First-principles data

SiO(SO4) (#19) by r²SCAN → magnetic moment per formula unit 0.00 μB
Fe3Co2NiSi2 (#115) by r²SCAN → magnetic moment per formula unit 11.29 μB
Ag2Ni3Mn3FePd(AsO4)2(PO4)4 (#5) by r²SCAN+U → magnetic moment per formula unit 0.00 μB
Ta11Pd (#65) by r²SCAN → magnetic moment per formula unit 0.00 μB
MnAl2TiO6 (#146) by HISS (remark: not the ground state) → magnetic moment per formula unit 5.0 μB
TeO2 (#14) by GGA-PBE → magnetic moment per formula unit 0.00 μB
Ba2C3 (#12) by r²SCAN+rVV10 → magnetic moment per formula unit 0.00 μB
Ti2PtSi2 (#127) by r²SCAN → magnetic moment per formula unit 0.00 μB